formula & space group & theory & remark & result \\
\hline
La2O2Te & P-3m1, No. 164 & r2SCAN+rVV10 & - & cell volume 111.9 Å³; number of formula units Z 1; volume per atom 22.38 Å³ \\
TaPdSi & P-62m & DFT-r2SCAN & - & cell volume 134.8 Å³; number of atoms in the cell 9 \\
La4SbTe7 & P-4m2, No. 115 & r2SCAN+rVV10 & - & cell volume 379.3 Å³; number of formula units Z 1; volume per atom 31.61 Å³ \\
Al3C5Zr3 & P6_3/mmc, No. 194 & DFT-r2SCAN & - & cell volume (22 atoms) 268.4 Å³ \\
Ti4NiAl11 & P4mm & DFT-PBE & - & cell volume 247.7 Å³; number of formula units Z 1 \\
GaInPSb & P3m1, No. 156 & DFT-r2SCAN & - & cell volume 108.9 Å³; number of atoms in the cell 4 \\
Br4I2MnRb2 & I4/mmm, No. 139 & r2SCAN+U+rVV10 & - & cell volume (18 atoms) 597.6 Å³ \\
rock salt LaTe & Fm-3m, No. 225 & DFT (LDA) & - & cell volume (8 atoms) 255.3 Å³; volume per atom 31.91 Å³ \\
Eu4Pt & P2/m, No. 10 & DFT-PBEsol & - & cell volume 177.4 Å³; number of atoms in the cell 5; volume per atom 35.48 Å³ \\
CN3NbTi3 & P4mm, No. 99 & GFN1-xTB (tight binding) & - & cell volume (8 atoms) 70.10 Å³; volume per atom 8.763 Å³ \\
As4Hg2InV & I-4, No. 82 & PET-OMAD-S (machine-learned potential) & - & cell volume (Z = 2) 413.7 Å³ \\
Se4Sn5Te & R-3m, No. 166 & HISS & - & cell volume (hexagonal axes) 839.5 Å³; number of formula units Z 3 \\
Li8ZrSnO8 & Amm2 & DFT-r2SCAN & - & cell volume 376.5 Å³; number of atoms in the cell 36; volume per atom 10.46 Å³ \\
Ag5AlRh2Si2 & P4/mmm, No. 123 & DFT-r2SCAN & - & cell volume 154.5 Å³; number of atoms in the cell 10; volume per atom 15.45 Å³ \\
wurtzite SZn & P6_3mc, No. 186 & PET-OMat-S+D3(BJ) (machine-learned potential) & - & cell volume 77.91 Å³; number of atoms in the cell 4 \\
Br2H2K2Zn & P4/mmm, No. 123 & MACE-MPA-0+D3(BJ) (machine-learned potential) & - & cell volume 157.6 Å³; number of formula units Z 1 \\
C2Gd & C2/c, No. 15 & DFT-HSE06 & - & cell volume 175.5 Å³; number of formula units Z 4; volume per atom 14.63 Å³ \\
CoNiSi4 & C2/m, No. 12 & DFT-PBE & - & cell volume (24 atoms) 313.5 Å³; volume per atom 13.06 Å³ \\
B2 RuSc & - & optB88-vdW & - & cell volume (Z = 1) 32.72 Å³ \\
MoO7ScV & P-1, No. 2 & r2SCAN+rVV10 & - & cell volume 299.2 Å³; number of formula units Z 2 \\
Al5N3Sb2 & I4/mmm, No. 139 & SOGGA & doubtful: it relaxed to a cell whose proportions differ from the given one's by over 8% & cell volume (20 atoms) 292.4 Å³ \\
CuGeTe4 & C2/m, No. 12 & r2SCAN+rVV10 & - & cell volume 301.4 Å³; number of formula units Z 2; volume per atom 25.12 Å³ \\
MnFe2Pt2Pd5 & P4/mmm & DFT-PBEsol & - & cell volume 140.3 Å³; number of formula units Z 1 \\
Cs2ZnCl4F & P4/mmm & HSE03 & - & cell volume 255.1 Å³; number of formula units Z 1; volume per atom 31.88 Å³ \\